Compound & Method & Remark & Cahill-Pohl minimum thermal conductivity at 300 K [W/(m K)] & Cahill-Pohl minimum thermal conductivity at high temperature [W/(m K)] & Longitudinal speed of sound [km/s] & Transverse speed of sound [km/s] \\
\hline
Si0.64B0.36 glass (ρ = 2.424 g/cm³) & r2SCAN+rVV10 & a learned potential made the glass & 1.3 & 1.7 & 8.62 & 4.99 \\